MACE-MPA-0 (machine-learned potential) run on Sr2ZrNbO6 (P4/mmm, tetragonal) finished: volume of the unit cell = 141.9 Å³, number of formula units Z = 1